Mg₂Na₁₄Te₉ in No. 147, H interstitial by HSE06 hybrid DFT => (1+/1-) level relative to the valence band maximum 1.78 eV, (1+/1-) level's depth below the conduction band minimum 1.25 eV